{"formula": "α-AgGaO2", "sg": "R-3m", "xc": "r2SCAN", "shear modulus (Hill average) [GPa]": 48.56, "Young's modulus (Hill average) [GPa]": 132.3, "elastic constant C11 [GPa]": 259.1, "elastic constant C12 [GPa]": 94.67, "elastic constant C13 [GPa]": 79.76}
{"formula": "Co1 Mo6 Nb2", "sg": "C2/m, #12", "xc": "SevenNet-l3i5 (machine-learned potential)", "shear modulus (Hill average) [GPa]": 46.12, "Young's modulus (Hill average) [GPa]": 130.0, "Poisson's ratio (Hill average)": 0.409, "longitudinal speed of sound in a polycrystal [km/s]": 5.593, "transverse speed of sound in a polycrystal [km/s]": 2.190, "elastic Debye temperature [K]": 294.9}
{"formula": "P3 Sb1 Sn2 Zn2", "sg": "C2, #5", "xc": "PBEsol", "shear modulus (Hill average) [GPa]": 35.39, "Young's modulus (Hill average) [GPa]": 89.82, "Poisson's ratio (Hill average)": 0.269}
{"formula": "Au1 Cd1 Sr2 Zn4", "sg": "Pm, #6", "xc": "PET-MAD-S 1.6 (machine-learned potential)", "shear modulus (Hill average) [GPa]": 19.72, "Young's modulus (Hill average) [GPa]": 51.99, "Poisson's ratio (Hill average)": 0.318, "longitudinal speed of sound in a polycrystal [km/s]": 3.243, "transverse speed of sound in a polycrystal [km/s]": 1.674, "elastic Debye temperature [K]": 199.1}
{"formula": "Br2 F4 K2 Zr1", "sg": "I4/mmm, #139", "xc": "PBEsol", "shear modulus (Hill average) [GPa]": 5.91, "Young's modulus (Hill average) [GPa]": 15.92, "Poisson's ratio (Hill average)": 0.347, "longitudinal speed of sound in a polycrystal [km/s]": 2.858, "transverse speed of sound in a polycrystal [km/s]": 1.384}
{"formula": "Ge1 Ti3", "sg": "Cmcm, #63", "xc": "PET-OMat-S (machine-learned potential)", "shear modulus (Hill average) [GPa]": 49.30, "Young's modulus (Hill average) [GPa]": 130.1, "Poisson's ratio (Hill average)": 0.320, "longitudinal speed of sound in a polycrystal [km/s]": 5.777, "transverse speed of sound in a polycrystal [km/s]": 2.973, "elastic Debye temperature [K]": 392.6}
{"formula": "Al2 Fe3 Mn1", "sg": "Cmmm, #65", "xc": "PET-OMat-S (machine-learned potential)", "shear modulus (Hill average) [GPa]": 98.14, "Young's modulus (Hill average) [GPa]": 240.0, "Poisson's ratio (Hill average)": 0.223, "longitudinal speed of sound in a polycrystal [km/s]": 6.439, "transverse speed of sound in a polycrystal [km/s]": 3.846, "elastic Debye temperature [K]": 560.9}
{"formula": "SrAgIrGe2", "sg": "I-4m2", "xc": "PET-OMat-S (machine-learned potential)", "shear modulus (Hill average) [GPa]": 30.28, "Young's modulus (Hill average) [GPa]": 79.90, "elastic constant C11 [GPa]": 123.9, "elastic constant C12 [GPa]": 40.52, "elastic constant C13 [GPa]": 57.11, "elastic constant C33 [GPa]": 105.9}
{"formula": "Se2 Sn3 Te1", "sg": "P-3m1, #164", "case": "in the unit cell of Ge3Se2Te", "xc": "rev-vdW-DF2", "shear modulus (Hill average) [GPa]": 30.98, "Young's modulus (Hill average) [GPa]": 83.50, "Poisson's ratio (Hill average)": 0.347}
{"formula": "As5 S1 Y6", "sg": "C2/m, #12", "xc": "SevenNet-0 (machine-learned potential)", "shear modulus (Hill average) [GPa]": 37.25, "Young's modulus (Hill average) [GPa]": 96.20, "Poisson's ratio (Hill average)": 0.291, "longitudinal speed of sound in a polycrystal [km/s]": 4.862, "transverse speed of sound in a polycrystal [km/s]": 2.638, "elastic Debye temperature [K]": 302.5}
{"formula": "Ca1 Ga4 O8 Zn1", "sg": "F-43m, #216", "xc": "PBEsol", "shear modulus (Hill average) [GPa]": 52.65, "Young's modulus (Hill average) [GPa]": 143.0, "highest zone-centre vibration of the computed cell [cm⁻¹]": 734.6, "energy of mixing from ZnGa2O4 and CaGa2O4 in the Fd-3m structure [meV/atom]": 14.20, "Poisson's ratio (Hill average)": 0.358, "longitudinal speed of sound in a polycrystal [km/s]": 6.603}
{"formula": "Sc3 Si1 Te2", "sg": "Immm, #71", "xc": "PET-OMAD-S (machine-learned potential)", "shear modulus (Hill average) [GPa]": 47.36, "Young's modulus (Hill average) [GPa]": 116.1, "Poisson's ratio (Hill average)": 0.226, "longitudinal speed of sound in a polycrystal [km/s]": 5.147, "transverse speed of sound in a polycrystal [km/s]": 3.062, "elastic Debye temperature [K]": 355.4}
{"formula": "Cu2 Lu1 Mg1", "sg": "P4/mmm, #123", "xc": "MACE-MPA-0 (machine-learned potential)", "shear modulus (Hill average) [GPa]": 36.22, "Young's modulus (Hill average) [GPa]": 91.12, "energy relative to the Fm-3m structure [meV/atom]": 40.03, "Poisson's ratio (Hill average)": 0.258, "longitudinal speed of sound in a polycrystal [km/s]": 3.834, "transverse speed of sound in a polycrystal [km/s]": 2.190}
{"formula": "Pt8Ga", "sg": "I4/mmm", "xc": "PET-OMat-S (machine-learned potential)", "shear modulus (Hill average) [GPa]": 45.38, "Young's modulus (Hill average) [GPa]": 127.7, "elastic constant C11 [GPa]": 306.7, "elastic constant C12 [GPa]": 167.8, "elastic constant C13 [GPa]": 212.6, "elastic constant C33 [GPa]": 257.0}
{"formula": "Hf1 Ni3 Ti1 W1", "sg": "R3m, #160", "xc": "PET-OMat-S (machine-learned potential)", "shear modulus (Hill average) [GPa]": 60.17, "Young's modulus (Hill average) [GPa]": 161.2, "highest zone-centre vibration of the computed cell [cm⁻¹]": 325.7, "energy of mixing from HfTiNi4 and HfTiW4 in the F-43m structure [meV/atom]": 114.4, "Poisson's ratio (Hill average)": 0.340, "longitudinal speed of sound in a polycrystal [km/s]": 4.697}
{"formula": "GaAl3PAs3", "sg": "Pm", "xc": "r2SCAN", "shear modulus (Hill average) [GPa]": 47.50, "Young's modulus (Hill average) [GPa]": 118.7, "Poisson's ratio (Hill average)": 0.250, "Vickers hardness (empirical estimate) [GPa]": 7.173, "longitudinal speed of sound in a polycrystal [km/s]": 6.123}
{"formula": "GaBr2I", "sg": "C2/m", "xc": "PET-OMat-S+D3(BJ) (machine-learned potential)", "shear modulus (Hill average) [GPa]": 2.56, "Young's modulus (Hill average) [GPa]": 6.84, "Poisson's ratio (Hill average)": 0.338}
{"formula": "TaAl", "sg": "P21/m", "xc": "PET-OMAD-S (machine-learned potential)", "shear modulus (Hill average) [GPa]": 62.32, "Young's modulus (Hill average) [GPa]": 164.8, "Poisson's ratio (Hill average)": 0.322, "longitudinal speed of sound in a polycrystal [km/s]": 4.737, "transverse speed of sound in a polycrystal [km/s]": 2.427, "elastic Debye temperature [K]": 319.1}
{"formula": "Ir1 Mo3 N1", "sg": "Pm-3m, #221", "case": "in the unit cell of Cr3IrN", "xc": "PET-OMat-S (machine-learned potential)", "shear modulus (Hill average) [GPa]": 279.5, "Young's modulus (Hill average) [GPa]": 738.6, "elastic constant C11 [GPa]": 1206, "elastic constant C12 [GPa]": 430.5, "elastic constant C44 [GPa]": 224.0, "Poisson's ratio (Hill average)": 0.321}
{"formula": "Hg1 Mg2 S1 Te2", "sg": "Imm2, #44", "xc": "MACE-MPA-0 (machine-learned potential)", "shear modulus (Hill average) [GPa]": 14.06, "Young's modulus (Hill average) [GPa]": 37.47, "Poisson's ratio (Hill average)": 0.332, "longitudinal speed of sound in a polycrystal [km/s]": 3.461, "transverse speed of sound in a polycrystal [km/s]": 1.735, "elastic Debye temperature [K]": 182.9}
{"formula": "ordered Mg0.2Hg0.8Se", "sg": "I-4, #82", "xc": "PBEsol", "shear modulus (Hill average) [GPa]": 14.08, "Young's modulus (Hill average) [GPa]": 38.62, "elastic constant C11 [GPa]": 65.27, "elastic constant C12 [GPa]": 40.33, "elastic constant C13 [GPa]": 45.11, "elastic constant C33 [GPa]": 60.06}
{"formula": "Mo2 W5", "sg": "R-3m, #166", "xc": "PET-MAD-S 1.6 (machine-learned potential)", "shear modulus (Hill average) [GPa]": 110.4, "Young's modulus (Hill average) [GPa]": 285.1, "elastic constant C11 [GPa]": 375.7, "elastic constant C12 [GPa]": 154.7, "elastic constant C13 [GPa]": 156.4, "elastic constant C33 [GPa]": 366.2}
{"formula": "Rh3Zn2In", "sg": "P4/mmm", "xc": "SevenNet-0 (machine-learned potential)", "shear modulus (Hill average) [GPa]": 44.12, "Young's modulus (Hill average) [GPa]": 121.8, "elastic constant C11 [GPa]": 189.0, "elastic constant C12 [GPa]": 149.3, "elastic constant C13 [GPa]": 159.7, "elastic constant C33 [GPa]": 221.1}
{"formula": "As3 Sc4 Te1", "sg": "Cmmm, #65", "xc": "PET-MAD-S 1.6 (machine-learned potential)", "shear modulus (Hill average) [GPa]": 55.21, "Young's modulus (Hill average) [GPa]": 134.4, "Poisson's ratio (Hill average)": 0.217, "longitudinal speed of sound in a polycrystal [km/s]": 5.481, "transverse speed of sound in a polycrystal [km/s]": 3.293, "elastic Debye temperature [K]": 388.8}
{"formula": "InGaAlSb3", "sg": "Cm", "xc": "MACE-MPA-0 (machine-learned potential)", "shear modulus (Hill average) [GPa]": 22.30, "Young's modulus (Hill average) [GPa]": 57.74, "highest zone-centre vibration of the computed cell [cm⁻¹]": 290.5, "energy of mixing from Ga2AlSb3 and In2AlSb3 in the Cm structure [meV/atom]": 2.530, "Poisson's ratio (Hill average)": 0.294, "Vickers hardness (empirical estimate) [GPa]": 3.368}
{"formula": "HfTi2GeO8", "sg": "Cmmm", "xc": "PBEsol", "shear modulus (Hill average) [GPa]": 112.9, "Young's modulus (Hill average) [GPa]": 290.1, "Poisson's ratio (Hill average)": 0.285, "longitudinal speed of sound in a polycrystal [km/s]": 7.787, "transverse speed of sound in a polycrystal [km/s]": 4.272}
{"formula": "Ga2 In2 P3 Sb1", "sg": "Amm2, #38", "xc": "PET-MAD-S 1.6 (machine-learned potential)", "shear modulus (Hill average) [GPa]": 32.97, "Young's modulus (Hill average) [GPa]": 84.04, "Poisson's ratio (Hill average)": 0.275, "Vickers hardness (empirical estimate) [GPa]": 4.978, "longitudinal speed of sound in a polycrystal [km/s]": 4.674, "transverse speed of sound in a polycrystal [km/s]": 2.606}
{"formula": "Pt3 Zr1", "sg": "I4/mmm, #139", "case": "in the unit cell of ZrAl3", "xc": "SevenNet-0 (machine-learned potential)", "shear modulus (Hill average) [GPa]": 35.05, "Young's modulus (Hill average) [GPa]": 98.46, "elastic constant C11 [GPa]": 238.9, "elastic constant C12 [GPa]": 212.9, "elastic constant C13 [GPa]": 120.0, "elastic constant C33 [GPa]": 204.1}
{"formula": "HfMnIrGe", "sg": "F-43m", "xc": "vdW-DF3-opt1", "shear modulus (Hill average) [GPa]": 71.73, "Young's modulus (Hill average) [GPa]": 193.8, "elastic constant C11 [GPa]": 340.2, "elastic constant C12 [GPa]": 155.7, "elastic constant C44 [GPa]": 60.56, "Poisson's ratio (Hill average)": 0.351}
{"formula": "Cr3 Rh13", "sg": "Amm2, #38", "xc": "PET-OMat-S (machine-learned potential)", "shear modulus (Hill average) [GPa]": 131.4, "Young's modulus (Hill average) [GPa]": 325.1, "Poisson's ratio (Hill average)": 0.236, "longitudinal speed of sound in a polycrystal [km/s]": 5.809, "transverse speed of sound in a polycrystal [km/s]": 3.413, "elastic Debye temperature [K]": 470.2}
{"formula": "Ag2 Al1 Ga1 Te4", "sg": "Pc, #7", "xc": "PET-OMat-S (machine-learned potential)", "shear modulus (Hill average) [GPa]": 16.02, "Young's modulus (Hill average) [GPa]": 42.54, "Poisson's ratio (Hill average)": 0.328, "longitudinal speed of sound in a polycrystal [km/s]": 3.400, "transverse speed of sound in a polycrystal [km/s]": 1.721, "elastic Debye temperature [K]": 181.7}
{"formula": "Ag2 Cu1 W1", "sg": "P4/mmm, #123", "xc": "PBEsol", "shear modulus (Hill average) [GPa]": 55.36, "Young's modulus (Hill average) [GPa]": 150.4, "elastic constant C11 [GPa]": 321.1, "elastic constant C12 [GPa]": 101.4, "elastic constant C13 [GPa]": 141.3, "elastic constant C33 [GPa]": 208.2}